Calculated properties

I4/mmm In(001) on P42/nmc HfO2(001) / r²SCAN+rVV10 with HSE06 band edges (remark: this method failed a lab check: a barrier's change between two metals on one substrate) / E<sub>c</sub> − E<sub>F</sub> at the interface 1.10 eV / E<sub>F</sub> − E<sub>v</sub> at the interface 5.21 eV
hexagonal VP(10-10) deposited on β-Lu<sub>2</sub>Si<sub>2</sub>O<sub>7</sub>(110) / r²SCAN+rVV10 with HSE06 band edges (remark: this method failed a lab check: a barrier's change between two metals on one substrate) / E<sub>c</sub> − E<sub>F</sub> at the interface 2.45 eV / E<sub>F</sub> − E<sub>v</sub> at the interface 4.27 eV